Calculated properties

Q: What does DFT (r2SCAN) give for SnAlF₇ (Cmcm)?
A: The unit-cell volume is 436.7 Å³ and the number of atoms in the cell is 36.

Q: What does DFT (r2SCAN) give for InMnRh₂ (P4/mmm)?
A: The volume of the unit cell is 61.28 Å³ and the number of atoms in the cell is 4.

Task: estimate the SevenNet-0 (machine-learned potential) result for Bi₄CaSrBa₂Li₄ (C2/m).
Answer: conventional cell volume 734.9 Å³, number of formula units Z 2 and volume per atom 30.62 Å³

Q: What does DFT (r2SCAN) give for Ga8As3Sb5 (R3m)?
A: The cell volume V (hexagonal axes) is 1275 Å³ and the number of atoms in the cell is 48.